When the +0.5%-strained Ir/Co2/Re1/Ag2 multilayer is calculated with PBEsol, the strain energy E_strain of the magnet/cap stack is 1.67 J m⁻².